Formula & Space group & Case & Functional & Remark & Result \\
\hline
Mg6PdO8 & Fm-3m & - & r²SCAN & - & highest infrared-active longitudinal optical mode frequency 690 cm⁻¹ \\
SrAs2 & P21/c & - & r²SCAN+rVV10 & - & electron effective mass for density of states calculations 0.60 m₀; CB effective density of states at room temperature 1.2e+19 per cm³; energy separation to the next conduction band 0.14 eV; hole effective mass 0.79 m₀; valence-band density-of-states effective mass 1.3 m₀; effective density of states in the valence band at room temperature 3.7e+19 per cm³ \\
BaYCuTe3 & Cmcm & Mg dopant on an Y site, under the most favorable growth conditions for the defect & r²SCAN+rVV10 with HSE06 band edges & - & formation energy (EF = Eg/2) 0.07 eV \\
melt-quenched amorphous As–Se (21 at.% As and 79 at.% Se) & - & - & r²SCAN+rVV10 & a learned potential made the glass; this method failed its lab check; its conductivities tend to be low & Allen-Feldman thermal conductivity at 600 K 0.136 W/mK \\
W5Mo & Cmmm & - & GGA-PBEsol & - & calculated bandgap energy 0.00 eV \\
malayaite (CaSnSiO5) & - & (110) face, top layer O, then CaSiO & r²SCAN & - & occupied surface-state energy referenced to the valence band top 1.10 eV; energy of the lowest unoccupied surface state below the CBM 0.32 eV; mean tensile surface stress (τ11 + τ22)/2 2.0 N/m \\
PtCuZnAl & F-43m & - & r²SCAN & - & DOS(EF) 0.26 per eV per atom \\
ZnHfO3 & R3c & - & DD-r²SCANH & - & calculated bandgap energy 6.35 eV \\
ScTaO4 & C2/c & - & r²SCAN & - & minimum Ta–O interatomic distance 1.87 Å; minimum Sc–O interatomic distance 2.12 Å \\
Am2O2Cl & P-3m1 & - & r²SCAN & - & color coordinate L* 47; CIE 1976 b* coordinate -3; chroma C* 3 \\
ZnGa2Te3S & P1 & - & r²SCAN+rVV10 and r²SCAN & signs depend on the cell's orientation & d31 0.3 pC/N; d32 1.1 pC/N; d33 -1.7 pC/N; d34 1.0 pC/N; d35 0.1 pC/N; d36 -1.9 pC/N \\
CuIn2Se2S2 & C2 & - & r²SCAN+rVV10 & - & magnetic moment per atom 0.08 μB per atom \\